1. Li2Mo(PO4)2 in Cc: r2SCAN+U ΔEf -2.44 eV per atom
2. ScZrNiIr in F-43m: r²SCAN d ln μ/d ln V of the magnetic moment μ 6.00, hydrostatic bulk modulus 158 GPa
3. Ba2TeO5 in C2: r²SCAN volume 20.4 Å³ per atom
4. Cd4CuO5 in R3m, P = 8 GPa: SOGGA D(E) averaged from about 0.2 eV below to about 0.2 eV above EF 0.335 states/eV per atom, spin polarization around the Fermi energy -52.75 %, maximum local spin moment 0.409 μB
5. tetragonal perovskite BaTiO3, small electron polaron: r²SCAN (remark: By its imaginary polar vibration the perfect crystal would distort at 0 K, and these numbers are for the undistorted form; no self-trapped carrier was found) EST 0.00 eV
6. BaCu2Te2 in Pnma: HSE06 valence-band Nv*K* at the HSE06 level 1.0, smallest principal hole effective mass (HSE06) 0.25 m0, HSE06 hole effective mass along the heaviest direction 0.84 m0, smallest HSE06-calculated vertical energy distance from the hole band to the next band near the VB edge 0.14 eV, assured Nv*K* for holes (HSE06) 1.0, assured DOS mass md* for holes from HSE06 0.44 m0
7. Sr2SmMgN3 in C2/m: r²SCAN crystal density 4.75 g/cm3
8. Ba3PbMgUO9(100) surface in P4/nmm: r²SCAN surface energy per unit area 0.97 J m⁻²
9. ordered Mg0.4Zn0.6Se0.2S0.8 in I-4m2, point defect v(Zn), Wyckoff 2a (0, 0, 0), at the chemical potential limit that most favors the defect: r2SCAN with HSE06 band edges (remark: further charges may be stable) defect formation energy at mid-gap 1.78 eV
10. YCrGa5 in P4/mmm, NM calculation: rMS-RPBEl volume 17.9 Å³ per atom
11. C18H8N4Se2Te2 in P-1: r2SCAN+rVV10 reflectance dip wavelength 490 nm, reflectivity at the dip wavelength 7 %
12. InSnF7 in P21/c: r²SCAN conduction-band effective mass 0.43 m0
13. Ti3B8O6N8 in P21: HSE06 calculated electronic band gap 3.02 eV
14. TiPd5Au6 in Cmmm: r²SCAN worst-axis resistivity scaling figure of merit ρ0 × λ 22.4 ×10⁻¹⁶ Ω m²
15. Ga2TiF6 in P-3m1: r2SCAN+U+rVV10 ΔEf -2.75 eV per atom
16. Li2PdAl in F-43m: r²SCAN minimum lithium–aluminum bond distance d_min 2.63 Å, nearest-neighbour spacing d(Li–Li) 2.63 Å, minimum lithium–palladium bond distance d_min 2.63 Å
17. Cs2Cu3ZrF12 in R-3m: r2SCAN+U energy above the hull (EAH) 5 meV/atom, crystal density 4.26 g/cm3
18. ordered LiHf0.5Zr0.5ON in P4/mmm: r²SCAN ΔEf -2.32 eV per atom
19. CaTi4(AsO4)6 in R-3: r²SCAN max. phonon frequency 1028 1/cm, highest Γ-point LO phonon wavenumber 1028 1/cm, DOS-weighted average phonon frequency ωav 414 1/cm, Debye temp. (from avg. phonon frequency) 795 K, maximum phonon gap 228 1/cm, zero-point energy 77.0 meV/atom
20. Y(TeO3)F(001) surface in P21/m: r²SCAN surface energy per unit area 0.63 J m⁻²
21. SnAu2Cl8 in P-1: LMBJ (remark: doubtful) conduction-band effective mass 1.06 m0
22. monoclinic Sr2SiO4(10-1) surface, outermost layer 2 O, subsurface O, from the bulk band edges: HSE06 surface electron affinity 0.08 eV
23. ordered Sc0.2In0.4Al0.4N in R3m: r²SCAN harmonic mean of the directional hole effective masses 0.511 m0
24. samsonite (Ag4MnSb2S6): r2SCAN and PBEsol+U highest LO frequency of the IR-active modes 340 1/cm